Within r2SCAN+U, Li₂V₆O₁₅ (space group C2/m, No. 12) is found to have a magnetic moment per formula unit of 2.00 μB.
Rb₂ThPaTe₄ (space group P2/m, No. 10) was studied in r2SCAN+rVV10, where its magnetic moment per formula unit equals 0.00 μB.
Within r²SCAN, FeCuGa₂ (space group P4/mmm, No. 123) (remark: doubtful: it relaxed to a cell whose proportions differ from the given one's by over 8%; another spin order may be lower) is found to have a magnetic moment per formula unit of 2.43 μB.
Within r²SCAN, Ti₆AuIn (space group Pm3̄, No. 200) is found to have a magnetic moment per formula unit of 0.00 μB.